We ran r2SCAN meta-GGA on YScZrPbB3N (P-6m2) and found that its unit cell volume (16 atoms) is 226.4 Å³.
When cubic boron phosphide is calculated with PET-OMat-S (machine-learned potential), the unit cell volume (Z = 4) is 93.94 Å³.
When Li9N8Ta3 (No. 164) is calculated with r2SCAN meta-GGA, the unit cell volume is 183.2 Å³ and the number of atoms in the cell is 20.
When AlInLi2Se4 (No. 121) is calculated with r2SCAN meta-GGA, the unit cell volume (16 atoms) is 391.1 Å³.
We ran vdW-DF-cx on Cs2In2O16Te6 (No. 2) and found that its conventional cell volume (26 atoms) is 463.3 Å³ and its volume per atom is 17.82 Å³.
We ran r2SCAN+rVV10 on CGe2Si (No. 156) and found that its unit-cell volume is 142.2 Å³ and its number of formula units Z is 2.
When N8PbSi5 (No. 6) is calculated with DFT-LDA, the volume of the unit cell (14 atoms) is 157.1 Å³.
When BNiW (No. 63) is calculated with r2SCAN meta-GGA, the volume of the unit cell is 124.7 Å³ and the number of formula units Z is 4.
When CrNb2O8Ti (No. 44) is calculated with r2SCAN+rVV10, the cell volume is 262.8 Å³ and the number of formula units Z is 2.
When Li2O4PdZn (No. 10) is calculated with MACE-MPA-0 (machine-learned potential), the cell volume V (8 atoms) is 78.15 Å³.
When LaMoO4 (No. 15) is calculated with DFT (PBEsol), the cell volume V is 320.0 Å³ and the number of formula units Z is 4.
When hexagonal YPdAl (P-62m) is calculated with r2SCAN meta-GGA, the unit-cell volume is 178.8 Å³ and the number of atoms in the cell is 9.
When cesium silver antimony iodide double perovskite is calculated with r2SCAN+rVV10, the unit cell volume is 1687 Å³ and the number of formula units Z is 4.
We ran HSE06 hybrid DFT on As2InO6 (No. 161) and found that its cell volume V (hexagonal axes) is 1603 Å³, its number of atoms in the cell is 108 and its volume per atom is 14.84 Å³.
We ran r2SCAN+D3(BJ) on KOTl (No. 166) and found that its volume of the unit cell (hexagonal axes, Z = 6) is 406.5 Å³ and its volume per atom is 22.58 Å³.
When AlN6Sc4Y (No. 12) is calculated with PET-OMat-S+D3(BJ) (machine-learned potential), the volume of the conventional unit cell (24 atoms) is 273.4 Å³.
We ran DFT (PBE) on Cl6KSb (No. 148) and found that its unit cell volume (hexagonal axes, Z = 3) is 794.4 Å³.
We ran rev-vdW-DF2 on GeSbTe3 (No. 11) and found that its unit-cell volume (10 atoms) is 303.1 Å³ and its volume per atom is 30.31 Å³.
When La4Sb2S3 (P-3m1) is calculated with optB88-vdW, the unit cell volume is 290.2 Å³ and the number of atoms in the cell is 9.
We ran r2SCAN meta-GGA on Ag4S8SnY3 (No. 166) and found that its unit-cell volume (hexagonal axes, Z = 3) is 1019 Å³ and its volume per atom is 21.22 Å³.
We ran r2SCAN meta-GGA on Au4CuIn (No. 156) and found that its cell volume V (Z = 1) is 104.6 Å³.
When Fe5NiPt4 (No. 47) is calculated with MACE-MPA-0 (machine-learned potential), the unit cell volume (10 atoms) is 136.0 Å³.
We ran r2SCAN+SOC on InNb2 (No. 139) and found that its unit-cell volume (6 atoms) is 116.1 Å³ and its volume per atom is 19.35 Å³.
We ran revPBE0 on SSeTe2Zn4 (No. 121) and found that its volume of the conventional unit cell is 408.9 Å³ and its number of formula units Z is 2.
We ran HSE06 hybrid DFT on IrNiTa10 (No. 2) and found that its volume of the conventional unit cell (Z = 1) is 204.8 Å³.
When La2Sn4Y3 (No. 14) is calculated with r2SCAN meta-GGA, the volume of the unit cell is 542.7 Å³ and the number of atoms in the cell is 18.
We ran PET-OMat-S (machine-learned potential) on Al3ScZn2 (No. 191) and found that its cell volume is 105.4 Å³ and its number of formula units Z is 1.
We ran MACE-MPA-0 (machine-learned potential) on AgAl2CuTi2 (No. 187) and found that its cell volume V (Z = 1) is 94.23 Å³.
We ran DFT (PBEsol) on LaZrNO2 (Pmma) and found that its unit-cell volume (10 atoms) is 141.8 Å³.
When As4Ga3LiMg (No. 186) is calculated with HSE06+D3, the volume of the unit cell is 376.4 Å³ and the number of atoms in the cell is 18.
We ran DFT (PBEsol) on LaPd3Si (No. 99) and found that its cell volume is 91.25 Å³, its number of atoms in the cell is 5 and its volume per atom is 18.25 Å³.
When C2Si2TaV3 (No. 156) is calculated with r2SCAN meta-GGA, the cell volume V is 94.82 Å³ and the number of atoms in the cell is 8.